Crystal	Space group	Case	Functional	Remark	Result	observed
Ag2InAlTe4	I-4, #82	valence-band holes	r2SCAN + SOC	The undoped crystal's own electrons and holes change the coefficient by 10 μV/K or more up to 10¹⁸ per cm³ at 900 K, and the second set's often at heavier doping and lower temperature too. Those values hang on the gap, and on giving electrons and holes the same relaxation time. r2SCAN usually makes a gap too narrow. HSE06 gives these bands a gap of 1.32 eV	Seebeck coefficient at 300 K and a carrier concentration of 1e+18 cm⁻³ 450 μV/K; Seebeck coefficient at 300 K and a carrier concentration of 1e+19 cm⁻³ 265 μV/K; Seebeck coefficient at 300 K and a carrier concentration of 1e+20 cm⁻³ 119 μV/K; Seebeck coefficient at 300 K and a carrier concentration of 1e+21 cm⁻³ 37 μV/K	-
ZnInSb2	I-42d, #122	-	r2SCAN+rVV10	-	G-modulus 6.4 GPa; elastic modulus 18.4 GPa; lateral contraction ratio ν 0.44; mass per unit volume 5.73 g/cm³; bulk modulus B 48.4 GPa; universal anisotropic index 2.0	-
RuIr3	Pm-3m, #221	-	r2SCAN+SOC	-	electronic DOS in a window of about ±0.2 eV centered on the Fermi energy 0.921 states/eV per atom; average Fermi velocity 6.463 10⁵ m/s	-
Mg5Au2	Ibam, #72	-	r2SCAN	-	elastic tensor component C11 104 GPa; elastic tensor component C12 58.1 GPa; elastic tensor component C13 49.7 GPa; elastic tensor component C22 98.0 GPa; elastic tensor component C23 37.3 GPa; elastic tensor component C33 104 GPa	-
InSbS	C2/m, #12	conduction electrons	r2SCAN + SOC	-	Seebeck coefficient at 600 K and a carrier concentration of 1e+18 cm⁻³ -452 μV/K; Seebeck coefficient at 600 K and a carrier concentration of 1e+19 cm⁻³ -261 μV/K; Seebeck coefficient at 600 K and a carrier concentration of 1e+20 cm⁻³ -114 μV/K; Seebeck coefficient at 600 K and a carrier concentration of 1e+21 cm⁻³ -77 μV/K	-
LiHfPd2	Fm-3m	-	HSE06	-	electronic DOS in a window of about ±0.2 eV centered on the Fermi energy 0.535 states/eV per atom; average Fermi velocity 6.693 10⁵ m/s; G_Hill 12.63 GPa; Young's modulus (Voigt–Reuss–Hill average) 36.63 GPa; elastic modulus C11 126.7 GPa; elastic modulus C12 119.3 GPa	-
Zr5MoN6	C2/m, #12	-	r2SCAN	-	visible light transmittance of a 10 nm film 29 %; bandwidth of hyperbolic dispersion 0.10 eV; mean imaginary part of the interband dielectric function from 800 to 2500 nm 32	-
Rb3BiSe3	P213	-	r2SCAN	-	r2SCAN band gap before spin-orbit correction 2.43 eV	-
CdZn4Se4S	Imm2, #44	-	r2SCAN	-	electron Fröhlich parameter α_e 0.417; polaron binding energy for electrons 13 meV; polaronic electron mass 0.14 m_e; hole Fröhlich coupling constant 0.939; hole polaron binding energy 30 meV; average LO phonon energy 31 meV	-
tetragonal NH6PO4	-	-	r2SCAN shifted to the HSE06 gap	-	long-wavelength refractive index 1.52; electronic dielectric constant 2.30; refractive index at 589 nm 1.53; double refraction at long wavelengths 0.061; optical birefringence at 589 nm 0.062; constringence 86	refractive index 1.52 (tetragonal, 298 K), size of the birefringence 0.045 (single crystal, green light, optically negative)
BiCu2AsS4	Pmn21	-	HSE06	-	calculated direct gap E_g^dir 1.19 eV	-
BiIn2GaS6	C2/c, #15	-	r2SCAN shifted to the HSE06 gap + SOC	-	calculated onset–gap separation (E_onset − E_gap) 0.14 eV; photon energy at which the direct absorption coefficient reaches 10 μm⁻¹ 2.32 eV; α at 589 nm (direct transitions only) 1.6 per μm; theoretical maximum power conversion efficiency of a 0.5 μm thick solar cell from direct absorption 19.6 %	-
Ca2FeAl2Si3O12(OH)	P21/m, #11	-	r2SCAN+U	-	elastic tensor component C46 -11.4 GPa	-
CaIr2In9	P6/mmm	-	r2SCAN	-	R at λ = 450 nm 62 %; R at λ = 550 nm 63 %; R at λ = 633 nm 63 %; R at λ = 650 nm 63 %	-
Ba3Bi2RuO9	P-1	-	r2SCAN	-	formation energy relative to the convex hull 2 meV/atom; cohesive energy E_c 4.86 eV/atom; mass per unit volume 7.59 g/cm³; formation energy per atom including spin-orbit coupling -1.961 eV/atom	-
Hg3BeSe4	I-42m, #121	-	r2SCAN+rVV10	-	elastic tensor component C11 75.4 GPa; elastic tensor component C12 51.4 GPa; elastic tensor component C13 51.5 GPa; elastic tensor component C33 73.4 GPa; elastic tensor component C44 24.2 GPa; elastic tensor component C66 28.3 GPa	-
BaAgCuBr5	C2/c, #15	-	r2SCAN+rVV10	-	total magnetic moment per atom 0.00 μ_B/atom	-
Al(100) (Fm-3m)/CaSnF6(11-20) (R-3) junction, fit 3	-	-	r2SCAN+rVV10	this method failed a lab check: work of separation	separation work 0.872 J m⁻²	-
Ho2ReB6(100) slab	Pbam, #55	top layer B, then half a plane of B and Ho	r2SCAN	-	E_vac − E_F 4.05 eV	-
Ra2Cu4AsP3	Amm2, #38	-	r2SCAN	-	electronic DOS in a window of about ±0.2 eV centered on the Fermi energy 0.532 states/eV per atom	-
CaLaPt8B2	P6/mmm, #191	-	r2SCAN	-	absorption cross section per unit volume of a small sphere in water from 400 to 700 nm 16 μm²/μm³; absorption cross section per unit volume of a small sphere in water from 700 to 1350 nm 5.0 μm²/μm³	-
CaAg2P2	I4/mmm	-	r2SCAN	-	interband contribution to ε_2 at 0.5 eV 15; interband contribution to ε_2 at 0.75 eV 11; interband contribution to ε_2 at 1 eV 10; interband contribution to ε_2 at 1.25 eV 11; interband contribution to ε_2 at 1.5 eV 9.6; interband contribution to ε_2 at 2 eV 12	-
Ni5Zn6Ga2	I-43m	(100) surface, no spin	r2SCAN	-	surface energy σ 1.60 J m⁻²	-
Na2TaBiO6	R3, #146	-0.8% biaxial strain parallel to (10-10)	PBEsol	-	calculated smallest valence-to-conduction band gap at the same k-point 1.749 eV	-
Ta2Al4C5	R-3m	-	Meep, on r2SCAN	-	wire-grid polarizer extinction ratio at 365 nm 16.7 dB; wire-grid polarizer transmittance at 365 nm 71 %	-
CrGeS3	R-3, #148	-	r2SCAN + SOC	-	MAE per unit volume 0.016 MJ/m³; magnetic anisotropy energy (MAE) 0.0094 meV per magnetic atom	-
Ti6IrC4	Cmcm	-	r2SCAN	-	electronic density of states at the Fermi level N(E_F) 0.26 per eV per atom	-
La6MgFe2	Immm	-	r2SCAN	-	atomic volume 30.8 Å³ per atom	-
Ca3Pd3Au	Cmcm, #63	-	r2SCAN	-	ρλ along the worst axis 25.4 ×10⁻¹⁶ Ω m²	-
IrO2(101)–Rh(111) interface	-	-	r2SCAN+rVV10	-	ideal work of separation (W_sep) 2.93 J m⁻²; work of adhesion (capped at twice the metal surface energy) 2.93 J m⁻²; Young's contact angle 84 degrees; interfacial separation 1.66 angstrom	-
Cu2InAlS4	I-42m, #121	-	mBEEF	-	atomic volume 19.8 Å³ per atom	-
Li4V2OF7	Cm, #8	-	r2SCAN+U	-	total magnetic moment per atom 0.00 μ_B/atom	-